{"formula": "BaSe3", "sg": "P-421m", "xc": "r2SCAN+SOC", "remark": "The undoped crystal's own electrons and holes change the coefficient by 10 μV/K or more up to 10¹⁸ per cm³ at 900 K, and the second set's often at heavier doping and lower temperature too. Those values hang on the gap, and on giving electrons and holes the same relaxation time. r2SCAN usually makes a gap too narrow. HSE06 gives these bands a gap of 1.85 eV", "intrinsic charge-carrier density (n_i, 900 K) [cm⁻³]": 9.1e+16}
{"formula": "Y2CaSi2S8", "sg": "Cc", "xc": "DFT (r2SCAN)", "elastic stiffness C11 [GPa]": 72.5, "elastic stiffness C12 [GPa]": 24.5, "elastic stiffness C13 [GPa]": 37.5, "elastic stiffness C22 [GPa]": 63.4, "elastic stiffness C23 [GPa]": 34.0, "elastic stiffness C33 [GPa]": 96.3}